With r2SCAN, we obtain for La5Ga2 [C2/c] a unit cell volume of 870.9 Å³ and a number of formula units Z of 4.
Calculations on GaAl4As4Bi [R3m] with PBEsol yield a unit cell volume (hexagonal axes, Z = 3) of 732.0 Å³.
Calculations on PdNiSi₂ [P2₁/m, no. 11] with SevenNet-l3i5 (machine-learned potential) yield a unit cell volume of 109.4 Å³ and a number of atoms in the cell of 8.
With r2SCAN, we obtain for Pd₈InSi₂ [C2/m, no. 12] a unit cell volume (22 atoms) of 339.2 Å³ and a volume per atom of 15.42 Å³.
With r²SCAN+U+rVV10, we obtain for Li3MoCl6 [P31m] a unit cell volume of 220.4 Å³ and a number of formula units Z of 1.
Calculations on LaNi₂P₂ [I4/mmm, no. 139] with PBE yield a unit cell volume (10 atoms) of 155.1 Å³ and a volume per atom of 15.51 Å³.
Calculations on Cs2Na2HfSe3S [P1] with r2SCAN yield a unit cell volume (Z = 1) of 339.5 Å³.
Calculations on Sc₅FeTe₆ [P3̄1m, no. 162] with HSE06 yield a unit cell volume (Z = 1) of 300.5 Å³ and a volume per atom of 25.04 Å³.
With r2SCAN, we obtain for Na₂LaYO₄ [P2/m, no. 10] a unit cell volume of 119.5 Å³, a number of atoms in the cell of 8 and a volume per atom of 14.94 Å³.
Calculations on WMoSi [R3m, no. 160] with PBEsol yield a unit cell volume (hexagonal axes, 9 atoms) of 133.0 Å³.
Calculations on CuFe₃(PO₄)₄ [Pm, no. 6] with r²SCAN+U yield a unit cell volume (Z = 1) of 280.8 Å³ and a volume per atom of 11.70 Å³.
With PET-OMAD-S (machine-learned potential), we obtain for MgCd₂Te₃ [P3m1, no. 156] a unit cell volume (Z = 2) of 407.4 Å³.